Simulation summary

Crystal & Space group & Theory & Result \\
\hline
Sr$_{6}$ZrTi$_{3}$Tc$_{2}$O$_{18}$ & #79 & r2SCAN+U & unit cell volume 744.0 Å³; number of atoms in the cell 60 \\
Au$_{5}$Cu$_{2}$Ni$_{2}$ & #44 & SevenNet-0 (machine-learned potential) & unit cell volume (Z = 2) 273.2 Å³; volume per atom 15.18 Å³ \\
MAX-phase Ti$_{2}$GeC & - & r2SCANh & unit cell volume 105.4 Å³; number of formula units Z 2; volume per atom 13.17 Å³ \\
cobalt monosilicide (CoSi) & #62 & DFT-PBEsol & unit cell volume 90.17 Å³; number of atoms in the cell 8 \\
lanthanum gadolinium oxide (LaGdO$_{3}$) & #156 & MACE-MPA-0 (machine-learned potential) & unit cell volume 77.58 Å³; number of formula units Z 1 \\
AgGaP$_{2}$Se$_{6}$ & #163 & PET-OMat-S+D3(BJ) (machine-learned potential) & unit cell volume (Z = 2) 462.8 Å³ \\
Ti$_{4}$CN$_{3}$ & #65 & AM05 & unit cell volume 150.7 Å³; number of formula units Z 2 \\
FeNi$_{2}$Pt & #47 & DFT-PBEsol & unit cell volume (4 atoms) 47.74 Å³; volume per atom 11.94 Å³ \\
Pt$_{2}$Sn$_{3}$ & #11 & DFT (r2SCAN) & unit cell volume 228.5 Å³; number of formula units Z 2; volume per atom 22.85 Å³ \\
ordered Ga$_{0.5}$Al$_{0.5}$Bi & #122 & DFT (r2SCAN) & unit cell volume 515.1 Å³; number of atoms in the cell 16 \\
Pb$_{2}$Sn$_{2}$HgTe$_{5}$ & #1 & PET-OMAD-S (machine-learned potential) & unit cell volume 311.3 Å³; number of atoms in the cell 10 \\
PtPoO$_{4}$ & #12 & r2SCAN+rVV10 & unit cell volume 339.1 Å³; number of formula units Z 4 \\